DFT results

Crystal & Space group & System & Theory & Remark & Result \\
\hline
LaCo2SbAs & P4/nmm & - & r²SCAN & - & Sb 5s orbital occupancy per atom 1.5; mean energy of the filled antimony 5s states measured from the Fermi level -10.08 eV; Sb 5p orbital occupancy per atom 3.7; mean energy of the filled antimony 5p states measured from the Fermi level -3.57 eV; As 4s orbital occupancy per atom 1.5; mean energy of the filled arsenic 4s states measured from the Fermi level -11.57 eV \\
Hf$_3$ZrSn$_2$ & No. 115 & biaxially strained by -1% in the (001) plane & r²SCAN & - & unit-cell edge length a 4.103 Å; c-axis lattice parameter 7.913 Å; density 10.77 g/cm^3; ⟨d$_{NN}$⟩ 2.911 Å; minimum first-shell coordination distance d$_{min}$ of Zr 2.901 Å; distance from Zr to its farthest first-shell neighbor 3.015 Å \\
RbBiS$_2$ & No. 166 & - & r²SCAN with spin–orbit coupling & - & spin-splitting energy ΔE (VB) 0.00 meV; k-linear spin-splitting coefficient of the valence band 0.00 eV Å; conduction band spin-splitting energy 0.00 meV; CB spin-splitting coefficient α 0.00 eV Å \\
FePd3As2 & C2/m & - & r²SCAN & - & average QTAIM atomic volume of Fe 10.4 Å^3; average QTAIM atomic volume of Pd 16.6 Å^3; average QTAIM atomic volume of As 15.9 Å^3 \\
Mg2CdBr6·12H2O & R-3 & - & r²SCAN+rVV10 & - & m$_h$ (∥ ab) 23 m₀; c-axis hole mass m$_h$,c 19 m₀ \\
Ca$_2$MnN$_2$ & No. 12 & - & SOGGA & not the ground state & average volume per atom 14.8 Å^3/atom \\
Al$_5$P$_4$Sb & No. 82 & neutral vacant Sb site, 40-atom supercell & rev-vdW-DF2 & - & net magnetic moment of the simulation cell (spin only) 0.998 μ_B; maximum site-projected spin moment 0.038 μ_B \\
SeF & P1 & - & r²SCAN+rVV10 shifted to the HSE06 gap & - & refractive index for 589 nm light polarised at an angle of 42° to the b-axis 1.95; index of refraction at 589 nm for light polarized 47° from the c-axis 2.18; refractive index along the a axis at 589 nm 2.59 \\
ScHfZrRh & P4mm & - & r²SCAN & - & V$_{zz}$ at the Sc nucleus 0.31 ×10²¹ V/m²; asymmetry parameter of the electric field gradient at Sc 0.00; absolute value of eQV_zz/h at the scandium nucleus 1.67 MHz; max. NQR freq. (Sc) 0.359 MHz; V$_{zz}$ at the Hf nucleus 3.36 ×10²¹ V/m²; asymmetry parameter of the electric field gradient at Hf 0.00 \\
Na$_2$Mn$_2$As$_2$O & No. 139 & - & r²SCAN & - & average volume per atom 17.6 Å^3/atom \\
RhPdPt$_6$ & No. 123 & - & r²SCAN & - & magnetic moment per atom 0.49 Bohr magnetons per atom \\
LuGeTe3 & P-31m & - & r²SCAN+rVV10 & - & m$_h$ (∥ ab) 0.34 m₀; c-axis hole mass m$_h$,c 2.2 m₀ \\
(10-10) Cu$_{11}$Al surface & No. 189 & 11.4-Å-thick slab & EAM (force field) & - & surface energy per unit area 1.46 J/m² \\
double perovskite strontium magnesium molybdenum oxide & No. 87 & T = 300 K & r²SCAN & - & ω at 50% κ$_{ph}$ accumulation 108 cm-1; ω at 90% κ$_{ph}$ accumulation 373 cm-1 \\
CrAsO4 & Pnma & - & r²SCAN+U and HSE06 & - & ν of the strongest IR band 711 cm-1; IR intensity of the most intense mode 729 km/mol; total IR intensity 4534 km/mol; highest polar longitudinal optical phonon frequency 952 cm-1 \\
CuAg$_2$InTiSe$_4$ & No. 111 & - & r²SCAN & doubtful & hole eff. mass (directional harmonic avg.) 1.658 m₀ \\